DFT results

r2SCAN run on trigonal Li3Nd2ErSe2S4 [P-3m1, no. 164] (remark: 4f moments left out) finished: net magnetic moment = 0.00 μB per formula unit
r2SCANh run on monoclinic Y11Ga20AlO48 [C2, no. 5] finished: total spin moment = 0.00 μB per formula unit
r2SCAN run on GdMoN3 [C2/c] finished: total spin moment = 0.00 μB/formula unit
r2SCAN+U+rVV10 run on hexagonal Zn2Mo3O8 [P63mc, no. 186] finished: magnetic moment = 0.00 μB/formula unit
r2SCAN+rVV10 run on monoclinic Cr2Br7Cl [Cm, no. 8] (remark: another spin order may be lower) finished: magnetic moment = 4.0 μB per formula unit
r2SCAN+rVV10 run on tetragonal Zn3BeSe4 [I-42m, no. 121] finished: magnetic moment = 0.00 μB/formula unit
r2SCAN run on tetragonal LiCoSi4 [I4/mcm, no. 140] finished: magnetic moment = 0.00 μB per formula unit
r2SCAN run on monoclinic Zr2V2C3 [Pm, no. 6] finished: total magnetic moment = 0.00 μB per formula unit